{"formula": "K4Nb2S11", "sg": "Pca21", "xc": "PBE", "unit cell volume [Å³]": 1888, "number of formula units Z": 4}
{"formula": "Ti4In2CO", "sg": "#164", "xc": "PET-OMat-S (machine-learned potential)", "unit cell volume [Å³]": 119.9, "number of atoms in the cell": 8}
{"formula": "Ge4SnS2Se3", "sg": "#166", "xc": "PBEsol", "unit cell volume (hexagonal axes, 30 atoms) [Å³]": 640.9}
{"formula": "SiSn", "sg": "#186", "xc": "MACE-MPA-0 (machine-learned potential)", "unit-cell volume [Å³]": 109.5, "number of atoms in the cell": 4}
{"formula": "beryllium tungsten nitride BeWN2", "sg": "#186", "xc": "r2SCAN", "unit cell volume (8 atoms) [Å³]": 70.88, "volume per atom [Å³]": 8.860}
{"formula": "Sc-Cu-Zn compound Sc5CuZn4", "sg": "#123", "xc": "r2SCAN", "conventional cell volume (10 atoms) [Å³]": 181.7}
{"formula": "FeCoPt6Ni6", "sg": "Cm", "xc": "EAM (force field)", "volume of the unit cell (Z = 2) [Å³]": 353.6}
{"formula": "cesium zinc arsenide CsZnAs", "sg": "#194", "xc": "r2SCANh", "unit cell volume (6 atoms) [Å³]": 184.2}
{"formula": "D022 tantalum trialuminide", "xc": "LDA", "unit-cell volume (Z = 2) [Å³]": 121.9, "volume per atom [Å³]": 15.24}
{"formula": "SnAs2S6", "sg": "#146", "xc": "r2SCAN+rVV10", "unit cell volume (hexagonal axes) [Å³]": 651.5, "number of atoms in the cell": 27}
{"formula": "CsKPbSnBr2Cl4", "sg": "#2", "xc": "r2SCAN+rVV10", "cell volume V [Å³]": 676.8, "number of atoms in the cell": 20}
{"formula": "Mg-Au-Ag compound Mg2AuAg", "sg": "#123", "xc": "LDA", "cell volume [Å³]": 67.05, "number of atoms in the cell": 4}
{"formula": "lutetium scandium hafnium nitride Lu3ScHfN4", "sg": "#8", "xc": "PBEsol", "volume of the conventional unit cell [Å³]": 247.9, "number of atoms in the cell": 18}
{"formula": "gallium aluminum oxide Ga3AlO6", "sg": "#8", "xc": "PET-MAD-S 1.6+D3(BJ) (machine-learned potential)", "cell volume [Å³]": 201.9, "number of formula units Z": 2}
{"formula": "Th-Co-Be-Al compound Th3CoBe2Al3", "sg": "#189", "xc": "r2SCAN", "conventional cell volume [Å³]": 176.1, "number of formula units Z": 1, "volume per atom [Å³]": 19.57}
{"formula": "CsCl-type cesium iodide", "xc": "BLYP", "unit cell volume (Z = 1) [Å³]": 112.1}
{"formula": "L12 ZrRh3", "sg": "Pm-3m", "xc": "r2SCAN-L", "conventional cell volume (Z = 1) [Å³]": 61.84}
{"formula": "tetragonal BaC2", "sg": "I4/mmm", "xc": "PET-MAD-S 1.6 (machine-learned potential)", "cell volume V (6 atoms) [Å³]": 139.1, "volume per atom [Å³]": 23.19}
{"formula": "rhombohedral antimony selenide", "sg": "#166", "xc": "r2SCAN+rVV10", "unit cell volume (hexagonal axes, 15 atoms) [Å³]": 407.7}
{"formula": "NaCa2TaO5", "sg": "Immm", "xc": "r2SCAN", "unit cell volume [Å³]": 252.3, "number of atoms in the cell": 18}
{"formula": "thallium copper hafnium telluride Tl2Cu2HfTe4", "sg": "#21", "xc": "r2SCAN+rVV10", "cell volume V (18 atoms) [Å³]": 522.4, "volume per atom [Å³]": 29.02}
{"formula": "gamma-palladium(II) chloride", "xc": "rev-vdW-DF2", "unit cell volume [Å³]": 133.0, "number of atoms in the cell": 6}
{"formula": "cesium manganese fluoride Cs4Mn3F12", "sg": "#10", "xc": "r2SCAN+U", "unit-cell volume [Å³]": 366.9, "number of atoms in the cell": 19}
{"formula": "Ta-Pt compound TaPt", "sg": "#221", "xc": "r2SCAN+rVV10", "unit cell volume (2 atoms) [Å³]": 33.50}